Simulation summary

BaSrGa2F10 (C2) by DFT (PBEsol) -> unit cell volume 465.9 Å³, number of formula units Z 2
DyGa (Cmcm, #63) by r2SCAN+rVV10 -> unit cell volume (8 atoms) 186.6 Å³